Calculated properties

Calculations on Ba2SrZr2SnO9 (P3m1) with DFT-PBE yield a unit-cell volume (Z = 1) of 221.6 Å³.
With DFT (r2SCAN), we obtain for orthorhombic Ga2MoO5 (Pnnm) a cell volume V of 404.5 Å³ and a number of formula units Z of 4.